Within PBE, Na2 Ni1 O4 V1 [No. 12] (remark: another spin order may be lower) is found to have a net magnetic moment of 3.00 μB per formula unit. Within r2SCAN+U, Cu1 Mg24 O32 V3 Zn4 [No. 71] (remark: the magnetic order is undecided) is found to have a magnetic moment of 2.00 μB per formula unit. Within LDA (VWN), Co1 Mn1 P4 [No. 10] is found to have a net magnetic moment per formula unit of 0.00 μB. Within r2SCAN+rVV10, KBeAs [P63/mmc] is found to have a magnetic moment of 0.00 μB/formula unit. Within r2SCAN+rVV10, Ag2 S1 [No. 63] is found to have a net moment of 0.00 μB/formula unit. Within r2SCAN+rVV10, Se2 Te1 Zn3 [No. 9] is found to have a net moment of 0.00 μB/formula unit. Ag(C5H5N)(SCN) [P212121] was studied in r2SCAN+D4, where its net moment equals 0.00 μB per formula unit. Within r2SCAN, K2 O4 Zn3 [No. 15] is found to have a total spin moment of 0.00 μB per formula unit. rutile-type RuO₂ was studied in r2SCAN, where its net magnetic moment equals 0.00 μB/formula unit. Within WC, Ca2Co2Cu [Immm] (remark: another spin order may be lower) is found to have a magnetic moment of 1.67 μB per formula unit. KVO₃·H₂O [No. 33] was studied in r2SCAN, where its total magnetic moment equals 0.00 μB per formula unit. Within r2SCAN, Ag1 As2 Ba1 Fe1 [No. 22] is found to have a magnetic moment of 0.00 μB/formula unit. Within HSE06, Al3 O6 Sc1 [No. 146] is found to have a magnetic moment of 0.00 μB/formula unit. Cs1 Cu5 P2 Pd1 [No. 123] was studied in r2SCAN, where its magnetic moment equals 0.00 μB per formula unit. Within LDA, Mn1 S2 Zn1 [No. 156] (remark: not the ground state) is found to have a magnetic moment of 5.0 μB/formula unit. Within r2SCAN+rVV10, Br3 Na1 Sr1 [No. 148] is found to have a net moment of 0.00 μB/formula unit.